Simulation summary

| Compound | Symmetry | System | Functional | Remark | Pair interaction energy (negative = attractive) [eV] |
|---|---|---|---|---|---|
| CdIn7P4As3Sb | P1, triclinic | closely spaced impurity pair | MACE-MPA-0 (machine-learned potential) | doubtful: the cells may differ in a second way, such as a distortion that only some of them made, so their differences needn't come from the stated change | 0.327 |
| Mg7AgSi4 | Cm, monoclinic | far configuration | DFT-PBEsol | doubtful | 0.036 |